## monoclinic BaCa2I2Br4 (space group No. 5)
r2SCAN results
average distance between Br and its 3 nearest neighbours: 3.004 Å
average distance between I and its 3 nearest neighbours: 3.274 Å